Simulation summary

crystal	symmetry	functional	result
ScAsO4	P2/c	PBEsol	cell volume (Z = 2) 123.5 Å³
Hg5Zn3S4Se4	Cm	PET-MAD-S 1.6 (machine-learned potential)	cell volume 806.4 Å³; number of atoms in the cell 32
MgSbTe₃	R3m, #160	r²SCAN	cell volume (hexagonal axes, Z = 3) 455.7 Å³
AsINb	Cm, #8	PET-OMat-S (machine-learned potential)	cell volume (18 atoms) 493.4 Å³
AlGa2N3	P3m1	PBEsol	cell volume (Z = 1) 66.47 Å³
BeHgS₂	P3m1, #156	LDA	cell volume (Z = 1) 72.78 Å³
Ba₄InTe₅	I4, #79	r2SCAN+rVV10	cell volume 826.2 Å³; number of atoms in the cell 20; volume per atom 41.31 Å³
Hg₂SeTe₅Zn₄	P3m1, #156	SOGGA	cell volume 345.4 Å³; number of atoms in the cell 12
AlV₅	Cmmm, #65	optB88-vdW	cell volume 163.5 Å³; number of formula units Z 2
AlHfNbO6	P42nm	r²SCAN	cell volume 198.4 Å³; number of atoms in the cell 18; volume per atom 11.02 Å³
Ag3In2	P-3m1	SevenNet-0 (machine-learned potential)	cell volume (Z = 1) 111.4 Å³
InLuSe₂	Cm, #8	r2SCAN0	cell volume (8 atoms) 223.5 Å³
K2S	Fm-3m	r²SCAN	cell volume (Z = 4) 406.6 Å³
ZrGe2O6	P-31m	rigid-ion Morse (force field)	cell volume 94.02 Å³; number of atoms in the cell 9
Tl3Cu2PdF9	P-3m1	r²SCAN	cell volume 214.8 Å³; number of atoms in the cell 15
GeLi₂S₄Sn	Cm, #8	r²SCAN	cell volume 346.9 Å³; number of formula units Z 2; volume per atom 21.68 Å³